crystal & space group & theory & average QTAIM atomic volume of Ni [Å³] & average QTAIM atomic volume of Hf [Å³] & average QTAIM atomic volume of S [Å³] \\
\hline
monoclinic Hf4NiS8 & C2/m & DFT-r2SCAN & 11.2 & 12.2 & 24.9 \\